First-principles data

* Lu4Rh7Ge6 in Im-3m: r²SCAN ΔEf -1.0 eV atom⁻¹
* CuCrF6 in R-3: r2SCANh ΔEf -2.5 eV atom⁻¹